Simulation summary

Q: What does r2SCAN meta-GGA give for C3Ca3N3Rh in P63/m (temperature: 300 K)?
A: The median speed (heat carriers) is 2.7 km/s.

Task: estimate the r2SCAN meta-GGA result for Ti2O(PO4)2 in C2/m (at 300 K).
Answer: median speed (heat carriers along the worst direction) 2.3 km/s and median lifetime (heat carriers along the worst direction) 6.2 ps

Task: estimate the r2SCAN meta-GGA result for K4Be3O5 in C2/c (at 300 K).
Answer: median speed (heat carriers along the best direction) 7.3 km/s and median lifetime (heat carriers along the best direction) 0.37 ps

Q: What does r2SCAN+rVV10 give for CsEuSiS4 in P212121 (at 600 K)?
A: The median speed (heat carriers along the worst direction) is 1.2 km/s and the median lifetime (heat carriers along the worst direction) is 8.0 ps.

Q: What does r2SCAN+U give for gamma-HMnO2 (temperature: 600 K)?
A: The median speed (heat carriers along the worst direction) is 2.7 km/s and the median lifetime (heat carriers along the worst direction) is 6.0 ps.

Q: What does r2SCAN+U give for LaMoO4 in Cmcm (temperature: 300 K)?
A: The median speed (heat carriers along the worst direction) is 1.8 km/s and the median lifetime (heat carriers along the worst direction) is 14 ps.

Q: What does r2SCAN+rVV10 give for RbLaSe4 in P4/nbm (at 300 K)?
A: The median speed (heat carriers along the worst direction) is 1.2 km/s and the median lifetime (heat carriers along the worst direction) is 13 ps.

Task: estimate the r2SCAN meta-GGA result for LiNbO2 in R3m (temperature: 300 K).
Answer: median speed (heat carriers along the best direction) 4.4 km/s and median lifetime (heat carriers along the best direction) 4.7 ps

Q: What does r2SCAN+rVV10 give for K2CuTaSe4 in Fddd (at 300 K)?
A: The median speed (heat carriers along the best direction) is 1.6 km/s and the median lifetime (heat carriers along the best direction) is 2.7 ps.